| crystal | space group | system | theory | ΔE_RPBE vs. competing-phase mixture [meV/atom] |
|---|---|---|---|---|
| intermetallic TaW2Pd | P4/nmm, No. 129 | compare: mixture | RPBE against the same mixture relaxed again | 27 |
| intermetallic PtIn2 | Fm-3m, No. 225 | compare: mixture | RPBE against the same mixture relaxed again | -40 |